compound  space group  theory  result
barium stannate  R-3  rigid-ion Morse (force field)  volume of the conventional unit cell (hexagonal axes, 30 atoms) 486.1 Å³
CuGa2Te4  C2  DFT (PBEsol)  volume of the unit cell (Z = 2) 391.3 Å³